First-principles data

With PBEsol, we obtain for TiMoN2 (space group Pnnm) a unit-cell volume (8 atoms) of 76.79 Å³. With r2SCAN+rVV10, we obtain for TbOF (space group P21/c) a unit cell volume of 170.9 Å³ and a number of formula units Z of 4.